Computed values

Formula, Symmetry, Method, Wavelength (dip in reflectance) [nm], Reflectance (dip in reflectance) [%]
Mg2RuZn6, #12, r2SCAN meta-GGA, 540, 59
Y4Ni4Bi3Sb5, P-4m2, r2SCAN meta-GGA, 600, 44
Ac2Au3Al4Ge, #115, r2SCAN meta-GGA, 600, 48
Tm5In3, #193, r2SCAN meta-GGA, 690, 54